SrZr$_4$N$_6$ (space group Cmcm), at 600 K by r²SCAN => median free path (heat carriers) 14 nm, median speed (heat carriers) 3.5 km/s, median lifetime (heat carriers) 4.2 ps
BaCaGe (space group Pnma), at 600 K by r²SCAN => median free path (heat carriers) 16 nm, median speed (heat carriers) 1.9 km/s, median lifetime (heat carriers) 7.0 ps
MgCoTeO6 (space group P-31c), at 600 K by r2SCAN+U => median free path (heat carriers) 13 nm, median speed (heat carriers) 3.5 km/s, median lifetime (heat carriers) 3.2 ps
Ti$_3$B$_4$ (space group Immm), at 600 K by r²SCAN => median free path (heat carriers) 130 nm, median speed (heat carriers) 6.4 km/s, median lifetime (heat carriers) 21 ps
YAlO3 (space group Pnma), at 600 K by r²SCAN => median free path (heat carriers) 27 nm, median speed (heat carriers) 4.2 km/s, median lifetime (heat carriers) 5.3 ps
3R-molybdenum ditelluride, at 300 K by r2SCAN+rVV10 => median free path (heat carriers) 94 nm, median speed (heat carriers) 2.3 km/s, median lifetime (heat carriers) 35 ps
SrCu$_2$O$_2$ (space group I4$_1$/amd), at 300 K by r²SCAN => median free path (heat carriers) 9.4 nm, median speed (heat carriers) 1.9 km/s, median lifetime (heat carriers) 4.8 ps
NiSbAsO6 (space group P-31c), at 600 K by r2SCAN+U => median free path (heat carriers) 26 nm, median speed (heat carriers) 3.6 km/s, median lifetime (heat carriers) 5.9 ps
Co4SnS8 (space group F-43m), at 300 K by r²SCAN => median free path (heat carriers) 110 nm, median speed (heat carriers) 2.9 km/s, median lifetime (heat carriers) 35 ps
Zn$_2$Ge$_2$AsP$_3$ (space group C2), at 300 K by r²SCAN => median free path (heat carriers) 360 nm, median speed (heat carriers) 3.1 km/s, median lifetime (heat carriers) 110 ps
sulvanite-type copper tantalum sulfide, at 600 K by r²SCAN => median free path (heat carriers) 34 nm, median speed (heat carriers) 1.9 km/s, median lifetime (heat carriers) 10 ps
half-Heusler YNiBi (space group F-43m), at 300 K by r²SCAN => median free path (heat carriers) 33 nm, median speed (heat carriers) 2.2 km/s, median lifetime (heat carriers) 14 ps
MnCr$_2$F$_8$ (space group I-42m), at 300 K by r2SCAN+U => median free path (heat carriers) 10 nm, median speed (heat carriers) 2.8 km/s, median lifetime (heat carriers) 3.7 ps
Mg$_2$Al$_2$Se$_4$S (space group P-3m1), at 600 K by r2SCAN+rVV10 => median free path (heat carriers) 10 nm, median speed (heat carriers) 2.4 km/s, median lifetime (heat carriers) 4.2 ps
basic copper iodate (space group Pnma), at 300 K by r2SCAN+rVV10 => median free path (heat carriers) 15 nm, median speed (heat carriers) 2.0 km/s, median lifetime (heat carriers) 7.1 ps
barium indate (space group C2/m), at 300 K by r²SCAN => median free path (heat carriers) 15 nm, median speed (heat carriers) 2.3 km/s, median lifetime (heat carriers) 6.5 ps
CrVO$_3$ (space group R3c), at 300 K by r2SCAN+U => median free path (heat carriers) 63 nm, median speed (heat carriers) 4.3 km/s, median lifetime (heat carriers) 12 ps
hafnium oxide phosphate (space group Cmce), at 600 K by r²SCAN => median free path (heat carriers) 19 nm, median speed (heat carriers) 3.0 km/s, median lifetime (heat carriers) 4.8 ps
Cr2(PO4)I (space group P21/c), at 300 K by r2SCAN+U => median free path (heat carriers) 6.0 nm, median speed (heat carriers) 2.0 km/s, median lifetime (heat carriers) 4.1 ps
low-temperature chromium(III) iodide, at 300 K by r2SCAN+U+rVV10 => median free path (heat carriers) 25 nm, median speed (heat carriers) 1.4 km/s, median lifetime (heat carriers) 16 ps
Ag2CuInS4 (space group I-4), at 300 K by r²SCAN => median free path (heat carriers) 64 nm, median speed (heat carriers) 1.8 km/s, median lifetime (heat carriers) 28 ps
magnesium orthogermanate (space group Fd-3m), at 600 K by r²SCAN => median free path (heat carriers) 39 nm, median speed (heat carriers) 4.7 km/s, median lifetime (heat carriers) 7.5 ps
Ba$_3$Sb$_2$P (space group P-62m), at 300 K by r2SCAN+rVV10 => median free path (heat carriers) 28 nm, median speed (heat carriers) 1.7 km/s, median lifetime (heat carriers) 15 ps
RbLiHfS3 (space group Cmcm), at 300 K by r²SCAN => median free path (heat carriers) 21 nm, median speed (heat carriers) 2.2 km/s, median lifetime (heat carriers) 11 ps